First-principles data

Q: What does DFT (r2SCAN) give for Ca4Al5Si6 in Cmc21, #36?
A: The Ca 3d contribution to N(EF) in states per eV per Ca atom is 0.17, the Al 3p contribution to N(EF) in states per eV per Al atom is 0.13 and the Si 3p contribution to N(EF) in states per eV per Si atom is 0.12.

Task: estimate the DFT (r2SCAN) result for SrCuSi in P63/mmc.
Answer: 400–700 nm absorption cross section per volume of a sphere in water in the small-particle limit 41 μm²/μm³ and 700–1350 nm absorption cross section per volume of a sphere in water in the small-particle limit 3.4 μm²/μm³

Q: What does HISS give for Ga2NP in R3m, #160 (-3% isotropic strain within the (0001) plane)?
A: The ΔE vs. the undeformed cell is 23.42 meV atom⁻¹ and the average in-plane stress (tensile positive) is -8.909 GPa.

Q: What does r²SCAN with HSE06 band edges give for interstitial Sr in SrAu2O4 in I41/a (in equilibrium with the phases into which the crystal would decompose) (remark: further charges may be stable)?
A: The formation energy ΔEf with the Fermi level at the center of the bandgap is 5.19 eV.

Task: estimate the DFT (r2SCAN) result for PdPt5 in Cmmm, #65.
Answer: optical dielectric constant (real part, 633 nm) -26 and imaginary part of the dielectric constant at a wavelength of 633 nm 17

Task: estimate the r²SCAN+rVV10 result for Rb3Na3CdBr8 in R-3m, #166.
Answer: hull distance 42 meV atom⁻¹, cohesive energy (E_coh) 2.97 eV per atom and mass density 3.58 g/cm3

Q: What does r²SCAN with HSE06 band edges give for N on S's site in Mg3HgS4 in P-43m?
A: The charge-state transition level (3+/+) referenced to the VBM is 0.60 eV, the charge-state transition level (3+/+) under the CBM is 2.38 eV, the charge-state transition level (+/-) referenced to the VBM is 0.96 eV and the charge-state transition level (+/-) under the CBM is 2.02 eV.

Task: estimate the DFT (r2SCAN) result for La6N4Te in Cmcm, #63.
Answer: zz component of the Te electric-field-gradient tensor in its principal axis system -10.4 ×10²¹ V/m² and electric field gradient asymmetry η at the tellurium nucleus 0.11